Simulation summary

MoO₂(10-1) [P2₁/c] deposited on CuTe(001) [Pmmn]
functional: r2SCAN+rVV10
work per unit area to separate the interface into two free surfaces: 0.302 J/m2
shortest distance across the interface: 3.15 angstrom
ΔΦ (MoO₂ relative to CuTe): 0.0494 eV

Pb(111) on NbSi2(0001) (C40 structure)
functional: r2SCAN+rVV10
reversible work per unit area to separate the interface into two free surfaces: 1.70 J/m2
interfacial work of adhesion (bounded above by 2γ of the metal): 0.93 J/m2
angle of contact: 0 °
interfacial distance: 2.48 angstrom

NbO₂(100) [I4₁/a] deposited on YPO₄(100) [I4₁/amd]
functional: r2SCAN+rVV10
work per unit area to separate the interface into two free surfaces: 0.72 J/m2
shortest distance across the interface: 2.22 angstrom
interface dipole barrier: -0.12 eV

Ta₂GaC(0001) [P6₃/mmc] deposited on RbHoO₂(0001) [R-3m]
functional: r2SCAN+rVV10
remark: this method failed a lab check: work of separation
work per unit area to separate the interface into two free surfaces: 0.50 J/m2

I4/mcm Mo2B(001) on Im-3m Fe(100)
functional: r2SCAN+rVV10
work per unit area to separate the interface into two free surfaces: 5.24 J/m2
shortest distance across the interface: 2.40 angstrom
ΔΦ (Mo₂B relative to Fe): 0.905 eV

SrMg₂As₂(10-11) [P-3m1] deposited on AgInS₂(110) [I-42d]
functional: r2SCAN+rVV10
work per unit area to separate the interface into two free surfaces: 0.705 J/m2
shortest distance across the interface: 2.39 angstrom
interface dipole barrier: -1.65 eV

Al(111) [Fm-3m] deposited on Pt₂B(0001) [P6₃/mmc]
functional: r2SCAN+rVV10
work per unit area to separate the interface into two free surfaces: 3.87 J/m2
shortest distance across the interface: 2.45 angstrom
ΔΦ (Al relative to Pt₂B): -1.30 eV

P63/mmc PtSn(10-10) on I4/mmm Mn2Au(103)
functional: r2SCAN+rVV10
work per unit area to separate the interface into two free surfaces: 2.17 J/m2
shortest distance across the interface: 2.61 angstrom
ΔΦ (PtSn relative to Mn₂Au): 0.07 eV

CaGeN₂(110) [I-42d] deposited on ZrSe₃(001) [P2₁/m]
functional: r2SCAN+rVV10
work per unit area to separate the interface into two free surfaces: 0.387 J/m2
shortest distance across the interface: 3.09 angstrom
interface dipole barrier: -0.417 eV

TbAs(100) [Fm-3m] deposited on ThOS(001) [P4/nmm]
functional: r2SCAN+rVV10
remark: this method failed a lab check: work of separation
work per unit area to separate the interface into two free surfaces: 1.36 J/m2

LuMg(100) [Pm-3m] deposited on CaS(100) [Fm-3m]
functional: r2SCAN+rVV10
remark: this method failed a lab check: work of separation
work per unit area to separate the interface into two free surfaces: 0.946 J/m2

Pnma GdGaO3(100) on Fd-3m La2Hf2O7(110)
functional: r2SCAN+rVV10
work per unit area to separate the interface into two free surfaces: 1.22 J/m2
shortest distance across the interface: 2.07 angstrom
interface dipole barrier: 0.416 eV